[r²SCAN+rVV10] BaPtAuBiSb (space group P2_1/m, #11): Sb 5p projected DOS at the Fermi level (states/eV per Sb atom) = 0.40
[r2SCAN meta-GGA] Ca2AgZn2P3 (space group P6_3/mmc, #194): Ca 3d projected DOS at the Fermi level (states/eV per Ca atom) = 0.017, Ag 4d projected DOS at the Fermi level (states/eV per Ag atom) = 0.025, Zn 3d projected DOS at the Fermi level (states/eV per Zn atom) = 0.00, P 3p projected DOS at the Fermi level (states/eV per P atom) = 0.033